the cubic cadmium selenide (110)/silver gallium telluride (110) interface was studied in r2SCAN+rVV10 with dielectric-dependent hybrid r2SCAN band edges (remark: not checked against measurements), where its barrier height for holes going from the film to the substrate equals -1.07 eV and its barrier height for electrons going from the substrate to the film equals -0.47 eV.
HgZnSe2 (space group Cm, no. 8) was studied in r2SCAN+rVV10, where its F_vib including zero-point energy at 50 K equals 21 meV/atom, its F_vib including zero-point energy at 100 K equals 14 meV/atom, its F_vib including zero-point energy at 200 K equals -15 meV/atom, its F_vib including zero-point energy at 298 K equals -55 meV/atom, its F_vib including zero-point energy at 600 K equals -222 meV/atom and its F_vib including zero-point energy at 1000 K equals -503 meV/atom.
Within r2SCAN, Cs4TlNp3O12 (space group Im-3m) is found to have an E_f of -2.56 eV per atom.
A defect pair of a vacant O site and Sc incorporated on the Ce sublattice (Va_O–Sc_Ce) in ceria (CeO2) was studied in HSE06 (remark: shallow levels aren't counted), where its maximum stable defect charge q equals 2 e.
PaCo2Ga (space group Fm-3m, no. 225) was studied in r2SCAN, where its largest atom-resolved magnetic moment equals 1.31 μ_B, its magnetisation μ_0M equals 0.38 T, its magnitude of the spin polarisation of the Fermi-level density of states equals 68 % and its energetic preference for ferromagnetism over the lowest-lying alternative ordering equals 130 meV per magnetic atom.
Within r2SCAN, the (10-10) surface of Mg2CdO3 (space group P-3m1, no. 164) (outermost layer O (out of MgO), subsurface Mg (out of MgO) and CdO, from the bulk band edges) is found to have an E_vac − E_CBM of 5.30 eV.
PbTi3O7 (space group P21/m, no. 11) was studied in GW (G₀W₀@r2SCAN), where its theoretical bandgap equals 3.70 eV.
Within r2SCAN+rVV10, TcH3C2O2Cl2 (space group P-1, no. 2) is found to have a F_vib including zero-point energy at 50 K of 153 meV/atom, a F_vib including zero-point energy at 100 K of 151 meV/atom, a F_vib including zero-point energy at 200 K of 142 meV/atom, a F_vib including zero-point energy at 298 K of 127 meV/atom, a F_vib including zero-point energy at 600 K of 55 meV/atom and a F_vib including zero-point energy at 1000 K of -85 meV/atom.
Within HSE06, a defect pair of In incorporated on the Hf sublattice and Ca incorporated on the Hf sublattice (In_Hf–Ca_Hf) in monoclinic HfO2 (remark: the host may rearrange around Ca_Hf–In_Hf(0); the host may rearrange around Ca_Hf–In_Hf(-1)) is found to have a charge-state transition level (0/1−) referenced to the VBM of 0.91 eV and a charge-state transition level (0/1−) under the CBM of 4.78 eV.
Within r2SCAN+rVV10 with HSE06 band edges, the cobalt sulfarsenide (010)/aluminum arsenide (110) interface, lattice match 2 is found to have a barrier height for holes going from the film to the substrate of -0.145 eV and a barrier height for electrons going from the substrate to the film of -0.341 eV.
ZnS (space group P3m1, no. 156) was studied in r2SCAN shifted to the HSE06 gap, where its n_∞ equals 2.28, its optical dielectric constant equals 5.20, its n(589 nm) equals 2.37, its static electronic birefringence equals 0.006, its refractive-index anisotropy at 589 nm equals 0.007 and its ν_d equals 20. Experimentally, ZnS (phase not stated) has an electronic permittivity of 5. Experimentally, ZnS (wurtzite, P63mc) has a size of the birefringence of 0.004 (single crystal, at 1400 nm). Experimentally, ZnS (zincblende, F-43m) has a refractive index of 2.36 (single crystal, n0).
Within r2SCAN, Hf2Zr7 (space group P-62m, no. 189) is found to have a reflectance at a wavelength of 450 nm of 61 %, a reflectance at a wavelength of 550 nm of 60 %, a reflectance at a wavelength of 633 nm of 59 % and a reflectance at a wavelength of 650 nm of 59 %.
Li2MgZnH6 (space group R3, no. 146) (at 6 GPa) was studied in PET-OMat-S (machine-learned potential), where its V/N equals 8.0 Å^3/atom.
A vacant N site (Va_N) in GaAl3N4 (space group Pm, no. 6) (site 1a at 0.88 0 0.34) was studied in r2SCAN with HSE06 band edges (remark: further charges may be stable), where its charge-state transition level (3+/2+) referenced to the VBM equals 0.66 eV, its charge-state transition level (3+/2+) under the CBM equals 4.27 eV, its charge-state transition level (2+/1+) referenced to the VBM equals 0.82 eV, its charge-state transition level (2+/1+) under the CBM equals 4.11 eV, its charge-state transition level (1+/0) referenced to the VBM equals 3.90 eV and its charge-state transition level (1+/0) under the CBM equals 1.03 eV.
Within HSE06, MgHgSnPbP4 (space group I-4, no. 82) is found to have an E_f of -0.11 eV per atom.
Within r2SCAN, the (10-10) surface of Fe3GaGe2 (space group P6/mmm, no. 191) (outermost layer half a plane of FeGa, subsurface Ge) is found to have a surface energy γ of 1.63 J m⁻².
Sc2Pt7RhIn6 (space group Pm, no. 6) was studied in r2SCAN (remark: doubtful: the cells may differ in a second way, such as a distortion that only some of them made, so their differences needn't come from the stated change), where its DOS within ~0.4 eV of E_F equals 0.385 states/eV per atom.
Within PBEsol, CdHgVO4 (space group Cm) is found to have a lowest optical-branch frequency at the BZ center (negative for an imaginary mode) of 71.57 cm^-1.
The (150) surface of YSn2 (space group Cmcm, no. 63) was studied in r2SCAN, where its surface energy γ equals 0.88 J m⁻².
Zr2Te3SeCl4 (space group Cm) (+3% shear strain between [100] and [010]) was studied in HSE06, where its theoretical E_g^dir equals 1.779 eV, its total energy per atom referenced to zero strain equals 2.116 meV/atom and its τ equals 0.675 GPa.
Ti6RhBi2 (space group P-62m, no. 189) was studied in r2SCAN (remark: metallic, and in good metals electrons carry most of the heat), where its ratio of bulk to shear moduli (K/G) equals 2.31, its longitudinal speed of sound equals 4.61 km/s, its shear sound velocity equals 2.42 km/s, its Debye velocity equals 2.70 km/s, its T_D equals 302 K and its minimum lattice thermal conductivity κ_min equals 0.74 W/m·K.
Li2ZnW2O8 (space group P-1, no. 2) was studied in r2SCAN shifted to the HSE06 gap, where its n_∞ equals 2.11, its optical dielectric constant equals 4.45, its n(589 nm) equals 2.16, its static electronic birefringence equals 0.106, its refractive-index anisotropy at 589 nm equals 0.118 and its ν_d equals 30.
the sodium tantalate–Bi0.5La0.5AlO3 heterointerface grown on NaTaO3(001) was studied in a dielectric-dependent hybrid+SOC, where its barrier height for holes going from the first layer to the second layer equals -0.388 eV, its theoretical band gap E_g of the first layer equals 4.48 eV and its theoretical band gap E_g of the second layer equals 4.57 eV.
TiVRh2 (space group Amm2, no. 38) was studied in r2SCAN, where its V/N equals 14.1 Å^3/atom.
Within r2SCAN, CaLaRhGe2 (space group C2/m, no. 12) is found to have a bulk modulus B of 71 GPa.
Within PET-OMat-S (machine-learned potential), Ti5Pd2 (space group I4/mmm, no. 139) is found to have a second-order elastic constant C44 of 46.98 GPa and a Poisson's ratio (Hill) of 0.382.
RbBaNbO4 (space group P212121, no. 19) was studied in HSE06, where its theoretical E_g (direct) equals 5.95 eV.
Within r2SCAN+U, MnSc3O7 (space group P21, no. 4) is found to have a Mn–O nearest-neighbor distance of 1.84 angstrom and a Sc–O nearest-neighbor distance of 2.05 angstrom.
Within r2SCAN+rVV10, La6SiP2Se3 (space group C2/m, no. 12) is found to have a density of states at the Fermi energy of 0.34 per eV per atom.
the CsAgO(101)/CsHgF3(110) interface was studied in r2SCAN+rVV10 with HSE06 band edges, where its barrier height for holes going from the film to the substrate equals 1.42 eV and its barrier height for electrons going from the substrate to the film equals 1.82 eV.
Within r2SCAN+rVV10, a neutral vacant Se site (Va_Se) in CsScSe2 (space group P63/mmc, no. 194) (Se-rich) is found to have a formation energy of 4.41 eV.
Within r2SCAN, LaPdPtZn (space group R3m, no. 160) is found to have a hyperbolic bandwidth of 0.00 eV and an interband ε_2 averaged over 800–2500 nm of 41.